PdPt2Ag intermetallic (space group No. 166) by r2SCAN -> partial DOS of Pd 4d states at E_F per eV and Pd atom 1.33, partial DOS of Pt 5d states at E_F per eV and Pt atom 0.98, partial DOS of Ag 4d states at E_F per eV and Ag atom 0.098
MgZr2Au2 intermetallic (space group No. 127) by r2SCAN -> partial DOS of Zr 4d states at E_F per eV and Zr atom 1.12, partial DOS of Au 5d states at E_F per eV and Au atom 0.10